Calculated properties

| crystal | symmetry | theory | result |
|---|---|---|---|
| cubic CuIr7 | Fm-3m | GFN1-xTB (tight binding) | conventional cell volume 479.2 Å³; number of atoms in the cell 32 |
| LuGaH | Cmcm | r²SCAN+rVV10 | cell volume 171.8 Å³; number of formula units Z 4; volume per atom 14.32 Å³ |
| trigonal Cu6Si2Zr | P-3m1 | r²SCAN | conventional cell volume (9 atoms) 117.7 Å³; volume per atom 13.08 Å³ |
| hexagonal Pt2RuZn3Zr3 | P-62m | PET-OMAD-S (machine-learned potential) | cell volume V (Z = 1) 149.4 Å³ |
| vacancy-ordered double perovskite Cl6Cs2Te | - | PET-OMAD-S (machine-learned potential) | cell volume 1137 Å³; number of formula units Z 4; volume per atom 31.59 Å³ |
| tetragonal BaCuNiP4 | I-4m2 | PET-OMat-S (machine-learned potential) | unit-cell volume (Z = 2) 259.0 Å³; volume per atom 18.50 Å³ |
| tetragonal Al2PSb | P-4m2 | GGA-PBEsol | conventional cell volume 97.75 Å³; number of formula units Z 1 |
| hexagonal C2GaMn4Zn | P-6m2 | BEEF-vdW | unit cell volume 90.75 Å³; number of formula units Z 1; volume per atom 11.34 Å³ |
| tetragonal Pt2SnY2 | P4/mbm | GGA-PBEsol | volume of the unit cell 213.4 Å³; number of atoms in the cell 10 |
| tetragonal AgGaHg2Se4 | I-42m | r²SCAN | cell volume V 434.6 Å³; number of formula units Z 2 |
| tetragonal LaPd2Sb4Sc | P4mm | MACE-MPA-0 (machine-learned potential) | cell volume V (8 atoms) 191.7 Å³; volume per atom 23.97 Å³ |
| tetragonal AgH4NaPd | I-4m2 | SevenNet-0 (machine-learned potential) | volume of the conventional unit cell 157.7 Å³; number of formula units Z 2; volume per atom 11.26 Å³ |
| orthorhombic Co5Pd2Pt | Cmmm | PET-OMat-S (machine-learned potential) | unit cell volume 204.1 Å³; number of formula units Z 2; volume per atom 12.76 Å³ |
| tetragonal O4WYb | I4_1/amd | GGA-PBE | cell volume 366.5 Å³; number of atoms in the cell 24 |
| TiAgZn2 | P4/mmm | GGA-PBEsol | volume of the unit cell (4 atoms) 61.09 Å³ |
| trigonal GaSe | P-3m1 | r²SCAN+rVV10 | conventional cell volume 98.36 Å³; number of atoms in the cell 4 |
| tetragonal Hg3S2Te | I-4m2 | PET-OMat-S (machine-learned potential) | unit-cell volume 361.5 Å³; number of formula units Z 2 |
| trigonal Cu2Ir | P-3m1 | r²SCAN | unit cell volume 37.95 Å³; number of formula units Z 1 |
| monoclinic CsInPo2 | C2/c | r²SCAN+rVV10 | conventional cell volume (Z = 4) 713.9 Å³ |
| tetragonal As2LaNi | P4/nmm | r²SCAN | unit cell volume (8 atoms) 163.7 Å³ |
| tetragonal As2Ni10PbSi | I4/mmm | r²SCAN+rVV10 | cell volume V 344.7 Å³; number of formula units Z 2; volume per atom 12.31 Å³ |
| Li3Ga | Fm-3m | GGA-PBE | unit cell volume 259.9 Å³; number of atoms in the cell 16 |
| orthorhombic Ca3Pd | Pnma | GGA-PBEsol | cell volume V (16 atoms) 480.5 Å³; volume per atom 30.03 Å³ |
| tetragonal AsBInSb | P4/mmm | optB88-vdW | volume of the conventional unit cell (4 atoms) 86.93 Å³ |